Calculated properties

Formula; Symmetry; System; Method; Result
ordered CdGeAs₀.₅P₁.₅; C2, No. 5; +2% uniaxial strain along [100], other dimensions held; DFT-r2SCAN; min. optical phonon freq. at Γ (imag. as negative) 60.69 cm⁻¹
NaBiSn₂O₆; R3, No. 146; -; r2SCAN+D3(BJ)-ATM; "min. optical phonon freq. at Γ (imag. as negative) 124.1 cm⁻¹; orientationally averaged electronic relative permittivity ε_r,∞ 4.574; direction-averaged n(0) 2.139; linear birefringence (e-ray index minus o-ray index) -0.077"
WTiN; C2/m, No. 12; -; DFT-PBEsol; min. optical phonon freq. at Γ (imag. as negative) 68.71 cm⁻¹
ordered Cs₀.₅K₁.₅AuSb; Pm, No. 6; on the lattice of CsK3Au2As2; DFT-r2SCAN; min. optical phonon freq. at Γ (imag. as negative) 40.82 cm⁻¹
YWO4; Cmmm; -3% biaxial strain in the (001) plane; DFT-PBEsol; min. optical phonon freq. at Γ (imag. as negative) -74.06 cm⁻¹
ordered CdSe₀.₂₅Te₀.₇₅; I4̄2m, No. 121; -; PET-OMAD-S (machine-learned potential); min. optical phonon freq. at Γ (imag. as negative) 33.88 cm⁻¹
Au₂In₂BiSb; R3m, No. 160; -; DFT-r2SCAN; min. optical phonon freq. at Γ (imag. as negative) 28.01 cm⁻¹
Cd₅HgSe₄Te₂; P3m1, No. 156; +1.5% uniaxial strain along [11-20]; DFT-PBEsol; min. optical phonon freq. at Γ (imag. as negative) 17.24 cm⁻¹